DFT results

Task: estimate the r²SCAN with HSE06 band edges result for a Hf vacancy defect (Vac_Hf) in monoclinic Ca2HfZrO6 (P21/c, no. 14) (in the growth limit that most favours this defect).
Answer: formation energy (charge -4, Fermi level at VBM) 14.41 eV

Task: estimate the r²SCAN with HSE06 band edges result for Ir substituting for Ta (Ir_Ta) in B-Ta2O5 (in the growth limit that most favours this defect).
Answer: formation energy (charge -4, Fermi level at VBM) 16.85 eV

Q: What does r²SCAN with HSE06 band edges give for a Se self-interstitial (Se_i) in orthorhombic Nb2Pd3Se8 (Pbam, no. 55) (in the growth limit that most favours this defect) (remark: further charges may be stable)?
A: The formation energy (charge 0, Fermi level at VBM) is 1.07 eV, the formation energy (charge -1, Fermi level at VBM) is 2.56 eV and the formation energy (charge -2, Fermi level at VBM) is 3.71 eV.

Q: What does r²SCAN with HSE06 band edges give for Pm substituting for Cu (Pm_Cu) in orthorhombic CuBSe2 (Pna21, no. 33) (in the growth limit that most favours this defect)?
A: The formation energy (charge +2, Fermi level at VBM) is 2.71 eV, the formation energy (charge +1, Fermi level at VBM) is 3.88 eV, the formation energy (charge 0, Fermi level at VBM) is 5.37 eV and the formation energy (charge -1, Fermi level at VBM) is 6.92 eV.